First-principles data

| compound | symmetry | functional | elastic modulus c11 [GPa] | elastic modulus c12 [GPa] | elastic modulus c13 [GPa] | elastic modulus c33 [GPa] | elastic modulus c44 [GPa] | elastic modulus c15 [GPa] |
|---|---|---|---|---|---|---|---|---|
| Zr6CO | P-31c | r2SCAN | 197 | 114 | 83.5 | 237 | 72.1 | -9.1 |